r²SCAN+U run on Cr1 O7 V2 in No. 205 finished: unit cell volume = 594.4 Å³, number of formula units Z = 4, volume per atom = 14.86 Å³
r²SCAN+rVV10 run on CdI2-type germanium diiodide in No. 164 finished: volume of the conventional unit cell (3 atoms) = 106.8 Å³, volume per atom = 35.60 Å³
HSE12s run on Mg4RhAu in P4/mmm finished: unit cell volume = 106.8 Å³, number of formula units Z = 1
GGA-PBEsol run on Be2MgZn5S8 in Amm2 (remark: doubtful: it relaxed to a cell whose proportions differ from the given one's by over 8%) finished: unit cell volume (32 atoms) = 582.2 Å³, volume per atom = 18.19 Å³
PET-MAD-S 1.6 (machine-learned potential) run on Cu1 In3 Lu4 in No. 123 finished: volume of the unit cell = 184.6 Å³, number of atoms in the cell = 8, volume per atom = 23.08 Å³
r²SCAN run on Lu1 Na2 O8 P1 W1 in No. 73 finished: unit-cell volume (104 atoms) = 1459 Å³, volume per atom = 14.03 Å³
r²SCAN run on Al5 Mn2 Sc1 in No. 139 finished: unit cell volume = 247.5 Å³, number of formula units Z = 2
GGA-PBEsol run on Ni1 Sc1 Ti1 in No. 62 finished: cell volume = 195.6 Å³, number of formula units Z = 4
r²SCAN run on K3 O4 Sb1 in No. 218 finished: unit cell volume = 328.7 Å³, number of atoms in the cell = 16
SevenNet-0+D3(BJ) (machine-learned potential) run on Hf1 O4 Pt1 in No. 109 finished: unit cell volume (Z = 4) = 288.7 Å³
GGA-PBE run on Ba1 Fe2 P3 in No. 2 finished: cell volume (24 atoms) = 478.6 Å³
GGA-PBEsol run on K1 P1 Zn1 in No. 194 finished: cell volume (6 atoms) = 141.6 Å³